| formula | symmetry | method | net moment [μB/formula unit] |
|---|---|---|---|
| Ba2Cd3Sb4 | C222 | r²SCAN | 0.00 |